## TiMn6Sn6 (P6/mmm, no. 191)
DFT (r2SCAN) results
unit cell volume (13 atoms): 240.6 Å³

## BiAlS2 (P2/c, no. 13)
DFT (r2SCAN) results
volume of the conventional unit cell (8 atoms): 176.3 Å³